DFT results

* CaSO<sub>4</sub>·2H<sub>2</sub>O gypsum: r2SCAN+rVV10 compression modulus 52 GPa; vs experiment: bulk modulus 42.5 GPa (gypsum, isotropic polycrystalline average)